DFT results

r2SCAN meta-GGA gives ScHfGa₃ (Cmcm, No. 63) a free-carrier plasma energy without interband screening of 4.41 eV, a lowest principal unscreened plasma frequency of 3.08 eV, an energy of the lowest plasmon mode of 15.86 eV, a solar absorptance αs (opaque) of 45 %, a VLT (10 nm film) of 25 % and an energy width ΔE of the hyperbolic window of 0.00 eV.

r2SCAN meta-GGA gives indium antimonate (Cmmm, No. 65) a distance between the nearest antimony and oxygen atoms of 1.94 Å and a distance between the nearest indium and oxygen atoms of 2.11 Å.

r2SCAN meta-GGA predicts that AgBiF₅ (C2/c, No. 15) has a linear pressure coefficient of Eg of -23.9 meV/GPa, a calculated volumetric deformation potential of the energy gap of 1.36 eV, a calculated logarithmic volume derivative of the minimum direct bandgap of 0.97 eV, a d ln μ/d ln V of the magnetic moment μ of 0.29 and an incompressibility K of 56.9 GPa.

RPBE predicts that a Mo₂CoAs₃(001) slab (P2₁/m, No. 11) (slab: large) has a ΔE_H (RPBE) of -0.22 eV, a ΔE_Cl (RPBE) of -0.59 eV and a hydrogen adsorption energy minus chlorine adsorption energy calculated with the RPBE functional of 0.38 eV.

HSE06 hybrid DFT gives a Ba₂YO₃F(100) slab (P4/nmm, No. 129) (d_slab = 10.8 Å) an average distance from each atom to its closest neighbor of 2.334 Å, a separation of the film's two opposite outermost atomic planes of 8.837 Å and a shortest interatomic contact of 2.104 Å.

rVV10 gives PtS₂Cl₂ (C2/m, No. 12) (under uniaxial strain of +2.4% in the [010] direction) a frequency of the lowest Γ-point optical mode (negative values denote imaginary frequencies) of 97.24 cm⁻¹.

r2SCAN meta-GGA gives YZn3Ga (I4mm) an average partial charge on yttrium by Bader partitioning of 1.68 e, an average partial charge on zinc by Bader partitioning of -0.33 e and an average partial charge on gallium by Bader partitioning of -0.70 e.

HSE06 hybrid DFT gives KMgCuS₂ (P2/c, No. 13) a calculated bandgap energy of 3.67 eV.

r2SCAN meta-GGA gives Ca₆PtZn₅ (Cmmm, No. 65) a N(EF) of 0.63 per eV per atom.

r2SCAN meta-GGA predicts that CoRhGa₂ (Fm-3m, No. 225) has a plasma frequency ωp of 4.88 eV, an rms band velocity at the Fermi level of 6.85 ×10⁵ m/s and an electrical resistivity times electron MFP of 14.6 ×10⁻¹⁶ Ω m².

r²SCAN+rVV10 predicts that C₉H₉Cl₂NO (P-1, No. 2) has a N 2p PDOS per atom integrated over occupied states of 3.2, an occupied N 2p band center relative to the valence band maximum of -5.16 eV, a Cl 3p PDOS per atom integrated over occupied states of 5.0 and an occupied Cl 3p band center relative to the valence band maximum of -2.95 eV.

r²SCAN with spin–orbit coupling gives holes in the valence band of Ba₃In₄O₉ (R32, No. 155) a S (300 K, doping 1e+18 cm⁻³) of 765 μV K⁻¹, a S (300 K, doping 1e+19 cm⁻³) of 566 μV K⁻¹, a S (300 K, doping 1e+20 cm⁻³) of 368 μV K⁻¹ and a S (300 K, doping 1e+21 cm⁻³) of 169 μV K⁻¹.

DFT (PBEsol) predicts that LiPtIn₂ (Fm-3m, No. 225) (remark: without LO-TO splitting) has a highest Γ-point phonon frequency of 306 cm⁻¹.

r²SCAN+U gives Ba₃Nb₂VO₉ (P-3m1, No. 164) (300 K) a lattice thermal conductivity along the a axis within a single 100 nm grain of 4.6 W/(m K), a b-axis lattice thermal conductivity of a single 100 nm grain of 4.6 W/(m K) and a c-axis lattice thermal conductivity of a single 100 nm grain of 4.3 W/(m K).

r²SCAN+U predicts that MgNiPuO₆ (C2/c, No. 15) has an average partial charge on magnesium by Bader partitioning of 1.78 e, an average partial charge on nickel by Bader partitioning of 1.45 e, an average partial charge on plutonium by Bader partitioning of 2.75 e and an average partial charge on oxygen by Bader partitioning of -1.00 e.

r2SCAN meta-GGA gives Ti₄MnSb₂ (I4/mcm, No. 140) a titanium 3d density of states at the Fermi energy per eV per titanium atom of 0.53, a manganese 3d density of states at the Fermi energy per eV per manganese atom of 0.43, an antimony 5s density of states at the Fermi energy per eV per antimony atom of 0.006 and an antimony 5p density of states at the Fermi energy per eV per antimony atom of 0.072.

HSE06 hybrid DFT predicts that AlRuF₆ (R-3, No. 148) has a calculated minimum direct energy gap of 2.87 eV.

GW (G₀W₀@PBE) predicts that CaSnF₆ (P312, No. 149) (at p = 16 GPa) has a calculated smallest valence-to-conduction band gap at the same k-point of 9.784 eV.

r²SCAN+rVV10 predicts that SrLa₂GeN (P4/mmm, No. 123) has a magnitude of the La quadrupole coupling constant of 166 MHz, a highest La NQR frequency of 35.6 MHz, a Vzz(Ge) of 1.24 ×10²¹ V/m², a germanium electric field gradient (EFG) asymmetry parameter of 0.00, a magnitude of the Ge quadrupole coupling constant of 5.87 MHz and a highest Ge NQR frequency of 0.978 MHz.

r2SCAN meta-GGA gives Pd₃AuP₈ (R-3, No. 148) an average interband dielectric loss factor ε″ over the 800–2500 nm band of 15.

PET-OMat-S (machine-learned potential) predicts that W₂Ru₅Ni (Amm2, No. 38) has a Hill-averaged shear modulus GH of 141.3 GPa, a modulus of elasticity (Hill average) of 363.3 GPa, a Poisson's ratio νH in the Hill approximation of 0.285, an aggregate compressional wave velocity VP of 5.819 km/s, a transverse sound velocity vt of the polycrystalline aggregate of 3.189 km/s and a Debye temperature (elastic) of 440.1 K.

r2SCAN meta-GGA gives Sc₂Cu₃Ga (R-3m, No. 166) a reflectivity (450 nm) of 41 %, a reflectivity (550 nm) of 54 %, a reflectivity (633 nm) of 56 % and a reflectivity (650 nm) of 57 %.

r2SCAN meta-GGA predicts that He in an interstitial position (Heᵢ) in Ti₅VC₅ (C2/m, No. 12) has a single-atom helium binding energy in the host of -2.74 eV, a relaxation volume of one He interstitial of 3.8 Å3 and a ΔM_tot of the cell on adding one He atom of 0.00 μB.

r2SCAN meta-GGA predicts that Cu₃Au₈Ga₂ (P2/m, No. 10) has an ε2^inter(3 eV) of 8.1 and an ε2^inter(5 eV) of 4.5.

r²SCAN+rVV10 gives C₁₂H₁₀Br₄Hg₂N₄ (P-1, No. 2) a modulus of elasticity in shear of 5.3 GPa, a Young's modulus of elasticity of 14.1 GPa, a Poisson's ratio σ of 0.32, a crystal density of 3.56 g cm⁻³, an incompressibility K of 11.0 GPa and an elastic anisotropy index Aᵁ of 5.3.

rev-vdW-DF2 gives Zr4Ir4Si3Ge (Pm) a density of states within about 0.4 eV of the Fermi energy of 0.534 states/eV per atom.

DFT (PBEsol) predicts that La₅YSb₆ (C2/m, No. 12) has a frequency of the lowest Γ-point optical mode (negative values denote imaginary frequencies) of 66.97 cm⁻¹.

HSE06 with spin–orbit coupling gives the AlₓGa₁₋ₓP (x = 0.6875)–In₀.₁₂₅Al₀.₅₆₂₅Ga₀.₃₁₂₅P heterointerface, coherently strained to (110)-oriented GaP an Ec(In₀.₁₂₅Al₀.₅₆₂₅Ga₀.₃₁₂₅P) - Ec(Al₀.₆₈₇₅Ga₀.₃₁₂₅P) of -0.0130 eV, an Ev(Al₀.₆₈₇₅Ga₀.₃₁₂₅P) - Ev(In₀.₁₂₅Al₀.₅₆₂₅Ga₀.₃₁₂₅P) of -0.160 eV, a calculated energy gap of Al₀.₆₈₇₅Ga₀.₃₁₂₅P of 2.19 eV and a calculated energy gap of In₀.₁₂₅Al₀.₅₆₂₅Ga₀.₃₁₂₅P of 2.02 eV.

r2SCAN meta-GGA gives Ti₅AlGe₃ (P6₃/mcm, No. 193) a distance between the nearest titanium and aluminum atoms of 2.57 Å, a distance between the nearest titanium and germanium atoms of 2.62 Å and a dNN(Ti–Ti) of 2.68 Å.

r²SCAN+rVV10 shifted to the HSE06 gap gives NaNd₄N₂I₇ (Pna2₁, No. 33) a refractive index in the long-wavelength limit of 2.21, an optical permittivity ε_opt of 4.87, a real refractive index (589 nm) of 2.30, a birefringence Δn at long wavelengths of 0.072, a birefringence (λ = 589 nm) of 0.088 and a V-number of 17.

r2SCAN meta-GGA gives Sc₂AgGa₃ (P3m1, No. 156) an average partial charge on scandium by Bader partitioning of 1.51 e, an average partial charge on silver by Bader partitioning of -1.08 e and an average partial charge on gallium by Bader partitioning of -0.65 e.

r2SCAN meta-GGA predicts that Ti₂PtAl₃ (Cmmm, No. 65) has an atomic volume of 15.3 Å3/atom.